DFT results

r2SCAN predicts that K2TlFeF6 in Fm-3m has a total magnetic moment per formula unit of 0.00 μB.

r2SCAN gives Zr3FeZn2 in P4/mmm a total magnetic moment per formula unit of 0.39 μB.